DFT results

* MnOs4C2P in I4/mcm: PBE unit-cell volume 395.8 Å³, number of formula units Z 4
* TiCu in R-3m: PBEsol unit cell volume (hexagonal axes) 82.91 Å³, number of formula units Z 3
* Zn15SnS16 in P3m1: r²SCANh conventional cell volume 648.3 Å³, number of formula units Z 1
* SrRh2P2 in I4/mmm: PBE unit cell volume (10 atoms) 186.6 Å³
* MnTiCl6 in R-3: r²SCAN unit cell volume (hexagonal axes, Z = 3) 542.6 Å³
* TlBO3 in R-3c: r²SCAN cell volume V (hexagonal axes) 345.9 Å³, number of formula units Z 6, volume per atom 11.53 Å³
* NbVB4 in Immm: r²SCAN unit cell volume 103.3 Å³, number of formula units Z 2
* L12 CrNi3: HSE06 (remark: doubtful) cell volume V 46.01 Å³, number of formula units Z 1, volume per atom 11.50 Å³
* Lu2W3O12 in R-3c: r²SCAN volume of the unit cell (hexagonal axes) 2147 Å³, number of atoms in the cell 102
* CaLaAlGeN4 in P21: HSE06 cell volume V 215.7 Å³, number of formula units Z 2
* AgCd2GaTe4 in I-42m: r²SCAN+rVV10 unit cell volume (Z = 2) 517.4 Å³
* GaAl2BN4 in I-42m: PBEsol unit-cell volume (Z = 2) 149.8 Å³
* Zr2PtCo in P21/m: PBEsol unit-cell volume (Z = 2) 138.1 Å³, volume per atom 17.26 Å³
* AgIn2Br7 in R-3m: PBEsol unit-cell volume (hexagonal axes, Z = 3) 860.4 Å³, volume per atom 28.68 Å³
* Ba2V5As5 in I4/m: PBEsol conventional cell volume (48 atoms) 1009 Å³
* Mo in I4/mmm: PBE cell volume 32.25 Å³, number of atoms in the cell 2
* CuTi4Al5 in P4/mmm: r²SCAN+D3(BJ)-ATM volume of the unit cell (10 atoms) 152.4 Å³
* As4Te3 in C2/m: PBEsol cell volume 349.3 Å³, number of formula units Z 2
* B2 TiRh in Pm-3m: MS2 conventional cell volume 29.53 Å³, number of formula units Z 1
* AuAsSe in P21/m: PBEsol volume of the conventional unit cell (Z = 2) 119.8 Å³, volume per atom 19.97 Å³
* CdO in Fm-3m: HSEsol volume of the conventional unit cell (Z = 4) 100.9 Å³, volume per atom 12.61 Å³
* In3Al4P4As3 in R3m: GFN1-xTB (tight binding) volume of the conventional unit cell (hexagonal axes) 993.0 Å³, number of formula units Z 3
* NiPtSb2 in P-3m1: HISS volume of the unit cell (4 atoms) 73.59 Å³
* Cu4InSn2Sb in I4/mmm: r²SCAN+rVV10 volume of the unit cell (Z = 2) 307.7 Å³